* Zr-Ti-Ir compound Zr2Ti3Ir (R-3m): SevenNet-0 (machine-learned potential) conventional cell volume (hexagonal axes) 335.2 Å³, number of formula units Z 3, volume per atom 18.62 Å³
* ordered WS1.25Se0.75 (P3m1): optB86b-vdW conventional cell volume (12 atoms) 227.0 Å³, volume per atom 18.92 Å³
* copper tin oxide (Cu6SnO8) (Fm-3m): r2SCAN+U conventional cell volume (60 atoms) 770.4 Å³
* Sr-Cu-Ag compound Sr2CuAg (P2_1/m): r2SCAN meta-GGA conventional cell volume (Z = 2) 239.6 Å³, volume per atom 29.95 Å³
* ZnSc4SeS2 (P2/m): MACE-MPA-0 (machine-learned potential) conventional cell volume 150.9 Å³, number of formula units Z 1, volume per atom 18.86 Å³
* InTi2N MAX phase: SevenNet-l3i5 (machine-learned potential) conventional cell volume 116.9 Å³, number of formula units Z 2
* massicot (PbO): PET-OMAD-S+D3(BJ) (machine-learned potential) conventional cell volume (8 atoms) 141.2 Å³
* lanthanum titanium silicide (LaTiSi2) (Pmn2_1): DFT-LDA conventional cell volume 150.0 Å³, number of atoms in the cell 8, volume per atom 18.75 Å³
* Sr-In compound SrIn4 (I4/mmm): SevenNet-0 (machine-learned potential) conventional cell volume 302.4 Å³, number of formula units Z 2, volume per atom 30.24 Å³
* Cs3LaY2S6 (Cm): DFT (PBEsol) conventional cell volume (Z = 2) 700.3 Å³, volume per atom 29.18 Å³
* Bi2SSeTe (P2_1/m): HSE06+D3 conventional cell volume (Z = 2) 304.0 Å³
* barium zirconium molybdenum oxide (Ba2ZrMoO6) (P4/mmm): r2SCAN+U conventional cell volume (Z = 1) 142.1 Å³